r2SCAN with HSE06 band edges run on orthorhombic perovskite praseodymium indate, Pr_i defect, growth conditions giving the lowest defect formation energy (remark: further charges may be stable) finished: formation energy (charge +2, Fermi level at VBM) = 1.09 eV, formation energy (charge +1, Fermi level at VBM) = 4.13 eV, formation energy (charge 0, Fermi level at VBM) = 8.32 eV
r2SCAN+rVV10 with HSE06 band edges run on cubic strontium sulfide (100) on a rock-salt magnesium oxide (100) substrate, lattice match 2 finished: valence band offset of SrS with respect to MgO = 1.28 eV, conduction band offset of SrS with respect to MgO = -2.00 eV
r2SCAN meta-GGA run on Sc-Ir-Ag compound Sc4IrAg3 (space group R-3m) finished: Sc–Ir nearest-neighbor distance = 2.76 angstrom, Sc–Ag nearest-neighbor distance = 2.84 angstrom
r2SCAN meta-GGA run on Ni9GaB8 (nickel gallium boride) (space group Cmcm) finished: C44 = 107 GPa, C55 = 103 GPa, C66 = 85.7 GPa
r2SCAN meta-GGA run on ScHf3Be4Ge4 (scandium hafnium beryllium germanide) (space group P-6m2) finished: electrical resistivity at 300 K = 15.9 μΩ cm
r2SCAN meta-GGA run on Ti-Ta-Ni-Al compound TiTaNiAl5 (space group Pmm2) finished: mean atomic volume = 14.8 Å3/atom
DFT (PBEsol) run on Pr-Y-Pt-Bi compound Pr2Y3Pt2Bi (space group I-42m), H_i defect (remark: 4f moments left out) finished: H–host binding energy for a single guest atom = 1.12 eV, ΔV on adding one H atom = 0.1 Å^3, difference in total cell magnetic moment (with minus without one interstitial H atom) = 0.00 Bohr magnetons
r2SCAN+rVV10 run on Cu2CdGeTe2Se2 (space group C2) finished: C11 = 89.0 GPa, C12 = 50.5 GPa, C13 = 38.7 GPa, C22 = 81.0 GPa, C23 = 51.7 GPa, C33 = 91.0 GPa
HSE06 hybrid DFT run on rutile GeO2 (space group P42/mnm), As on Ge's site next to N on O's site (remark: As_Ge–N_O(+4) has rearranged away from the named sites; As_Ge–N_O(+4) may not be converged) finished: defect magnetic moment μ in the q = +4 state = 0 Bohr magnetons
r2SCAN+SOC run on C12H20Cl2PdS2 (space group P-1) finished: spin-splitting energy ΔE (VB) = 0.00 meV, linear spin-splitting coefficient for holes = 0.00 eV Å, magnitude of the conduction-band spin splitting = 0.00 meV, conduction-band spin-splitting constant α = 0.00 eV Å
r2SCAN meta-GGA run on VMo5Si2 (vanadium molybdenum silicide) (space group P-4m2) finished: C11 = 491 GPa, C12 = 138 GPa, C13 = 143 GPa, C33 = 482 GPa, C44 = 127 GPa, C66 = 123 GPa
r2SCAN meta-GGA run on Ag3Cr3TiS8 (silver chromium titanium sulfide) (space group Cm) finished: enthalpy of formation = -0.88 eV atom⁻¹
HSE06 hybrid DFT run on orthorhombic MgGeN2 (space group Pna21), N 1s core level finished: core-level binding energy referenced to the VBM = 394.18 eV
HSE06 hybrid DFT run on Zn2ScAlS5 (zinc scandium aluminum sulfide) (space group R3m) finished: calculated minimum vertical gap between the valence and conduction bands = 3.11 eV
N12-SX run on Zn4AuP7 (zinc gold phosphide) (space group P1), two solute atoms far from each other finished: calculated maximum bandgap in the neighbourhood of the Fermi energy = 0.615 eV, calculated HOMO-LUMO energy gap ΔEHL = 0.615 eV
HSE06 hybrid DFT run on Cs2AgScF6 (cesium silver scandium fluoride) (space group Fm-3m) finished: calculated bandgap = 5.72 eV
r2SCAN meta-GGA run on Zr6CO2 (space group P-31m) finished: Vzz(Zr) = -7.61 ×10²¹ V/m², asymmetry parameter of the electric field gradient at Zr = 0.10, Zr quadrupolar coupling constant CQ (absolute value) = 32.4 MHz, highest pure quadrupole resonance frequency of zirconium = 9.69 MHz, Vzz(C) = 0.06 ×10²¹ V/m², asymmetry parameter of the electric field gradient at C = 0.00
r2SCAN+U run on AgCoTeO6 (space group Cc) finished: me* at 27° from a = 1.9 m0, conduction-band effective mass along b = 2.7 m0, electron effective mass me* at 2° to [101] = 3.2 m0
r2SCAN meta-GGA run on 2H-WS2 (space group P63/mmc), N on S's site next to a vacancy of W (remark: N_S–v_W(-3) may not be converged) finished: binding energy Eb for N_S[-] + V_W[2-] -> (N_S–V_W)[3-] (positive = bound) = -1.04 eV
r2SCAN+rVV10 run on CaV2O2F8 (space group C2/m) finished: electron effective mass m* = 15.00 m0
r2SCAN meta-GGA run on BaCu(TeO3)2 (space group C2/c), at T = 600 K finished: lattice thermal conductivity along the a axis within a single 100 nm grain = 0.66 W/(m·K), single-grain lattice thermal conductivity κl (b axis, 100 nm grain) = 1.2 W/(m·K), κL ∥ c (within one 100 nm grain) = 1.0 W/(m·K)
r2SCAN meta-GGA run on Sc-Cr-Al compound ScCrAl5 (space group P4/mmm) finished: maximum spin moment within an atomic sphere = 2.77 Bohr magnetons
r2SCAN+U run on Ca30FeVO32 (space group P4/mmm) (remark: the magnetic order is undecided) finished: largest atomic magnetic moment = 3.52 Bohr magnetons, magnetization = 0.09 T, FM stabilisation energy against the most favourable competing order = 0.0 meV per magnetic atom
r2SCAN+rVV10 run on tin monoxide monolayer contacted by titanium(10-11) finished: unrelaxed work of separation W_sep = 1.780 J/m^2, vertical distance between the monolayer and the surface = 2.386 angstrom, work function Φ of the contact = 4.143 eV, sheet-induced vacuum level shift = -0.234 eV